First-principles data

monoclinic SrTe2F10 [C2/c]
functional: r²SCAN+rVV10
stiffness matrix element C46: 9.1 GPa

BaMgGa2 [Pnma]
functional: r²SCAN
density of states at the Fermi level: 0.56 per eV per atom

hexagonal MgZnGa intermetallic [P-6m2]
functional: PBEsol
elastic stiffness constant C13: 42.07 GPa
elastic stiffness constant C33: 67.38 GPa
elastic stiffness constant C44: 15.56 GPa
Hill-averaged Poisson ratio: 0.349
longitudinal acoustic velocity (polycrystalline average): 4.135 km/s
transverse acoustic velocity vT in polycrystalline form: 1.990 km/s

tetragonal FeCo2Pd intermetallic [P4mm]
functional: PET-OMat-S (machine-learned potential)
lowest optical phonon frequency at Γ (imaginary shown as negative): 108.0 cm⁻¹

monoclinic ordered BeSnP0.5As1.5 [C2], +3% biaxial strain in the (001) plane, other dimensions held
functional: PBEsol
remark: without LO-TO splitting
highest-frequency Γ mode without LO–TO splitting: 497 cm⁻¹

tetragonal SrPt2SnGe (strontium platinum tin germanide) [P4/nmm]
functional: r²SCAN
interband ε2 at 3 eV: 5.8
interband ε2 at 5 eV: 6.6

tetragonal SrW2Si2C [P4/mmm]
functional: MACE-MPA-0 (machine-learned potential)
mean atomic volume: 16.8 Å³ per atom

orthorhombic C8H7ClO [P2_12_12_1]
functional: r²SCAN+rVV10
me* along a: 2.0 m_e
electron effective mass along b: 2.6 m_e
electron effective mass along [001]: 18 m_e